Calculated properties

Task: estimate the r2SCAN meta-GGA result for Ti3RuPd2 (#123).
Answer: C11 263 GPa, C12 119 GPa, C13 142 GPa, C33 252 GPa, C44 61.6 GPa and C66 60.0 GPa

Task: estimate the r2SCAN meta-GGA result for BaTiS3 (#9).
Answer: average electron effective mass 0.86 m₀

Q: What does DFT (PBEsol) give for Sr2CdBi2 (#36)?
A: The mean atomic volume is 34.1 Å^3/atom.

Task: estimate the r2SCAN meta-GGA result for Ag6MnSe4 (#121).
Answer: mean atoms-in-molecules (AIM) charge on Ag 0.30 e, mean atoms-in-molecules (AIM) charge on Mn 1.08 e and mean atoms-in-molecules (AIM) charge on Se -0.71 e

Task: estimate the r2SCAN+rVV10 shifted to the HSE06 gap result for Rb4PdAs2S8 (#2).
Answer: long-wavelength limit of the optical refractive index n∞ 2.09, high-frequency relative permittivity 4.38, real part of the complex refractive index at 589 nm 2.19, long-wavelength birefringence 0.201, Δn at 589 nm 0.245 and Abbe value 13

Task: estimate the r2SCAN meta-GGA result for the (10-11) PbScS2 surface (#166).
Answer: specific surface energy 0.39 J/m2

Q: What does r2SCAN+SOC give for electrons in the conduction band of MgAgAs-type YAuPb (remark: The undoped crystal's own electrons and holes change the coefficient by 10 μV/K or more up to 10²⁰ per cm³ at 300 K, up to 10²⁰ at 600 K and up to 10²⁰ at 900 K, and the second set's often at heavier doping and lower temperature too. Those values hang on the overlap, and on giving electrons and holes the same relaxation time. r2SCAN can close a real gap. HSE06 gives these bands no gap)?
A: The S at carrier concentration 1e+18 cm⁻³ and T = 900 K is -49 uV/K, the S at carrier concentration 1e+19 cm⁻³ and T = 900 K is -53 uV/K, the S at carrier concentration 1e+20 cm⁻³ and T = 900 K is -83 uV/K and the S at carrier concentration 1e+21 cm⁻³ and T = 900 K is -113 uV/K.

Q: What does r2SCAN+rVV10 with HSE06 band edges give for the I4/mmm CaO2(001)/F-43m InP(110) interface?
A: The barrier height for holes going from CaO2 to InP is -1.54 eV and the barrier height for electrons going from InP to CaO2 is 2.19 eV.